| Compound | System | Functional | Remark | Change in n-type Schottky barrier height (doped − undoped) [eV] |
|---|---|---|---|---|
| Ni dopant on the interfacial W site of the WSi2(110)/Si(111) contact | 1.95×10¹⁴ per cm² | HSE06 | another sort of site lies lower; a lone dopant may differ; an idealized interface; the same calculation in r2SCAN failed its lab check | 0.00 |
| As_Si substitutional impurity at the WSi2(110)∥Si(111) interface | 1.95×10¹⁴ per cm² | HSE06 | an idealized interface; the same calculation in r2SCAN failed its lab check | -0.33 |
| interstitial F at the NiSi0.5Ge0.5(10-1)/Si0.5Ge0.5(111) interface | 0.94×10¹⁴ per cm² | r2SCAN | another sort of site lies lower; the Fermi level reaches a band edge; an idealized interface; this method failed its lab check | 0.13 |
| Si(001)/CoSi(001) heterointerface with B atoms occupying Si sites | 1.35×10¹⁴ per cm² | r2SCAN | an idealized interface; this method failed its lab check | 0.15 |
| Pt dopant on the interfacial Mo site of the MoSi2(001)/Si(110) contact | 1.59×10¹⁴ per cm² | HSE06 | a lone dopant may differ; an idealized interface; the same calculation in r2SCAN failed its lab check | 0.05 |